1. rhombohedral Li₂PbMnCl₆ (R3̄): BEEF-vdW unit cell volume (hexagonal axes) 748.8 Å³, number of formula units Z 3, volume per atom 24.96 Å³
2. cubic TiCo₄Ir (F4̄3m): mBEEF (remark: doubtful) unit cell volume (Z = 4) 285.5 Å³
3. CsK2Na (P4/mmm): PBE unit cell volume 294.2 Å³, number of formula units Z 1, volume per atom 73.55 Å³
4. tetragonal Sc₂NbZn (P4/mmm): N12 unit cell volume (4 atoms) 76.27 Å³
5. rhombohedral FeAsF₆ (R3̄): r²SCAN+rVV10 (remark: not the ground state) unit cell volume (hexagonal axes, 24 atoms) 305.5 Å³
6. MnP-type palladium monosilicide: MACE-MPA-0 (machine-learned potential) unit cell volume (8 atoms) 117.7 Å³, volume per atom 14.71 Å³
7. tetragonal Pb₃Sn₂SSe₄ (I4/mmm): MACE-MPA-0 (machine-learned potential) unit cell volume (20 atoms) 573.5 Å³
8. trigonal Pd₂Pt₇ (P3̄1m): r²SCAN unit cell volume (9 atoms) 136.7 Å³
9. BiRuSb14Te24 (Cm): r²SCAN+rVV10 unit cell volume (Z = 2) 2575 Å³, volume per atom 32.19 Å³
10. tetragonal W₄Ge (P4/nmm): r²SCAN unit cell volume (Z = 2) 156.1 Å³
11. tetragonal LaCo₂B₂ (I4/mmm): r²SCAN unit cell volume (10 atoms) 131.9 Å³
12. hexagonal AlGa₃O₄F₄ (P6̄m2): r²SCAN unit cell volume 135.5 Å³, number of atoms in the cell 12, volume per atom 11.29 Å³
13. trigonal cesium hexabromopalladate(IV) (P3̄m1): r²SCAN+rVV10 unit cell volume 297.2 Å³, number of formula units Z 1
14. tetragonal Zr₄Ta₄TeSe₃ (I4mm): HSE06+D3(BJ) unit cell volume 465.6 Å³, number of formula units Z 2
15. monoclinic In₃Ga₄P₂As₅ (Cm): r²SCAN unit cell volume (Z = 2) 681.6 Å³
16. orthorhombic Y₂TaCo₂ (Immm): SevenNet-0 (machine-learned potential) unit cell volume (Z = 2) 191.9 Å³